v2-sregTM run on rhombohedral Ba₂BiTaO₆ (R3̄, #148) (remark: doubtful) finished: reciprocal of the direction-averaged inverse hole effective mass = 0.417 m0
r2SCAN with HSE06 band edges run on orthorhombic yttrium molybdate (Pba2, #32), native O interstitial finished: number of unpaired electrons in the +2 charge state = 0.00, number of unpaired electrons in the +1 charge state = 1, number of unpaired electrons in the 0 charge state = 0.00, number of unpaired electrons in the -2 charge state = 0.00